formula & space group & functional & result \\
\hline
C₂₀H₂₂Br₂I₂N₈O₄S₂ & P-1 & r2SCAN+rVV10 & conventional cell volume (60 atoms) 686.4 Å³ \\
Y₃LuNi₁₆Cd₄ & P-43m & GGA-PBEsol & unit cell volume (24 atoms) 330.5 Å³ \\